Simulation summary

formula & symmetry & system & method & remark & result \\
\hline
orthorhombic MgHf$_2$O$_5$ & Cmcm & $\mathrm{Al_{Hf}}$ center & r2SCAN with HSE06 band edges & further charges may be stable & PL FWHM (300 K, electron capture, initial charge 0) 0.87 eV \\
alumotantite (AlTaO$_4$) & - & $\mathrm{Al_{Ta}}$ center & r2SCAN with HSE06 band edges & further charges may be stable & PL FWHM (300 K, electron capture, initial charge -1) 0.74 eV \\
TbTaO4 & C2/c & interstitial Ta & r2SCAN with HSE06 band edges & further charges may be stable & emission bandwidth at 300 K for hole capture by a center of charge +3 0.58 eV \\
rhombohedral MgSn(BO$_3$)$_2$ & R$\bar{3}$ & $\mathrm{V_{Mg}}$ center & r2SCAN with HSE06 band edges & further charges may be stable & PL FWHM (300 K, electron capture, initial charge -1) 0.84 eV \\
rhombohedral BaTa$_2$V$_2$O$_{11}$ & R$\bar{3}$m & $\mathrm{Vac_{O}}$ center, Wyckoff position 9d at (0.5, 0, 0.5) & r2SCAN with HSE06 band edges & further charges may be stable; By its imaginary polar vibration the perfect crystal would distort at 0 K, and these numbers are for the undistorted form & emission bandwidth at 300 K for hole capture by a center of charge +1 0.80 eV \\
tetragonal AgMg$_2$GaS$_4$ & I$\bar{4}$2m & $\mathrm{V_{S}}$ center & r2SCAN with HSE06 band edges & - & emission bandwidth at 300 K for hole capture by a center of charge -1 0.38 eV \\
rhombohedral ordered Hf$_{0.75}$Zr$_{0.25}$S$_2$ & R$\bar{3}$m & $\mathrm{V_{Zr}}$ center & r2SCAN+rVV10 with HSE06 band edges & - & PL FWHM (300 K, electron capture, initial charge -1) 0.34 eV \\
ferroelectric orthorhombic HfO$_2$ & - & $\mathrm{Li_{i}}$ center & r2SCAN with HSE06 band edges & further charges may be stable & emission bandwidth at 300 K for hole capture by a center of charge 0 0.67 eV \\
rhombohedral Lu$_3$ScO$_6$ & R$\bar{3}$ & $\mathrm{Cl_{O}}$ center, Wyckoff position 18f (0.03, 0.21, 0.4) & r2SCAN with HSE06 band edges & - & emission bandwidth at 300 K for hole capture by a center of charge 0 0.65 eV \\
monoclinic LaGaTe$_2$ & P2$_1$/m & $\mathrm{V_{Te}}$ center, Wyck. 2e, frac. coords [0.72, 0.25, 0.93] & r2SCAN+rVV10 with HSE06 band edges & - & PL FWHM (300 K, electron capture, initial charge +1) 0.31 eV \\
La6WO12 & R-3 & interstitial La & r2SCAN with HSE06 band edges & further charges may be stable & emission bandwidth at 300 K for hole capture by a center of charge +2 0.67 eV \\
monoclinic GeSiS$_3$ & P2$_1$/c & $\mathrm{V_{Si}}$ center & r2SCAN+rVV10 with HSE06 band edges & further charges may be stable & PL FWHM (300 K, electron capture, initial charge -1) 0.43 eV \\
orthorhombic PrBO$_3$ & Pnma & $\mathrm{V_{Pr}}$ center & r2SCAN with HSE06 band edges & further charges may be stable & PL FWHM (300 K, electron capture, initial charge -2) 0.83 eV \\
tetragonal perovskite SrHfO$_3$ & - & $\mathrm{Ni_{Hf}}$ center & r2SCAN with HSE06 band edges & further charges may be stable; The perfect crystal gains by a distortion that a defect or a carrier set off in another calculation, so it is probably unstable at 0 K, and these numbers are for the undistorted form & PL FWHM (300 K, electron capture, initial charge -1) 0.74 eV \\
LaSb3O9 & Cmcm & W on Sb's site, site 8f at 0 0.38 0.59 & r2SCAN with HSE06 band edges & further charges may be stable & emission bandwidth at 300 K for hole capture by a center of charge 0 0.66 eV \\
4H-SiC & P63mc & Fe on C's site, site 2a at 0 0 0.19 & DD-RSH-CAM & - & PL FWHM (300 K, electron capture, initial charge +2) 0.41 eV \\
wurtzite ZnS & - & $\mathrm{S_{i}}$ center & r2SCAN with HSE06 band edges & - & emission bandwidth at 300 K for hole capture by a center of charge -2 0.55 eV \\
HfZrO4 & Cmmm & F on O's site, site 4g at 0.3 0 0 & r2SCAN with HSE06 band edges & further charges may be stable & emission bandwidth at 300 K for hole capture by a center of charge 0 0.66 eV \\
anatase TiO$_2$ & - & $\mathrm{Ca_{Ti}}$ center & DD-RSH-CAM & - & PL FWHM (300 K, electron capture, initial charge -1) 0.83 eV \\
rhombohedral Ba$_3$Sc$_4$O$_9$ & R$\bar{3}$m & $\mathrm{Sc_{i}}$ center & r2SCAN with HSE06 band edges & further charges may be stable & emission bandwidth at 300 K for hole capture by a center of charge +2 0.57 eV \\
CaSn2F6 & P-1 & La on Ca's site & r2SCAN+rVV10 with HSE06 band edges & - & emission bandwidth at 300 K for hole capture by a center of charge 0 0.64 eV \\
hexagonal Sr$_3$(BO$_3$)P & P6$_3$/mmc & $\mathrm{P_{O}}$ center & r2SCAN with HSE06 band edges & further charges may be stable & emission bandwidth at 300 K for hole capture by a center of charge -1 0.44 eV \\
tetragonal CaZnF$_4$ & I4$_1$/a & $\mathrm{Ca_{Zn}}$ center & r2SCAN with HSE06 band edges & - & PL FWHM (300 K, electron capture, initial charge +1) 1.04 eV \\
ScNbO4 & Pnc2 & O vacancy, site 4c at 0.19 0.21 0.29 & r2SCAN with HSE06 band edges & further charges may be stable & emission bandwidth at 300 K for hole capture by a center of charge +1 0.65 eV \\
calcium ferrite-type MgAl$_2$O$_4$ & - & $\mathrm{Al_{i}}$ center & r2SCAN with HSE06 band edges & further charges may be stable & emission bandwidth at 300 K for hole capture by a center of charge +2 0.93 eV \\
Na2BeSiO4 & P21/c & Pm on Na's site, site 4e at 0.0 0.21 0.11 & r2SCAN with HSE06 band edges & further charges may be stable & emission bandwidth at 300 K for hole capture by a center of charge +1 0.72 eV \\
monoclinic Na$_3$BP$_2$ & P2$_1$/c & $\mathrm{P_{i}}$ center & r2SCAN with HSE06 band edges & - & PL FWHM (300 K, electron capture, initial charge 0) 0.40 eV \\
orthorhombic Mg$_2$GaSbN$_4$ & Pmn2$_1$ & $\mathrm{V_{Ga}}$ center & r2SCAN with HSE06 band edges & further charges may be stable & emission bandwidth at 300 K for hole capture by a center of charge -1 0.42 eV \\
Li2MgBr4 & Cmmm & Cu on Mg's site & r2SCAN with HSE06 band edges & - & PL FWHM (300 K, electron capture, initial charge 0) 0.47 eV \\
Sr3In2P4 & Pnnm & interstitial P & r2SCAN+rVV10 with HSE06 band edges & - & PL FWHM (300 K, electron capture, initial charge +1) 0.36 eV \\
ZrO2 & Pca21 & C on O's site, site 4a at 0.13 0.43 0.36 & DD-RSH-CAM & further charges may be stable & PL FWHM (300 K, electron capture, initial charge +4) 0.88 eV \\
beta-Li$_3$TaO$_4$ & - & $\mathrm{N_{O}}$ center, Wyckoff position 8f (0.17, 0.38, 0.86) & r2SCAN with HSE06 band edges & - & PL FWHM (300 K, electron capture, initial charge 0) 0.77 eV \\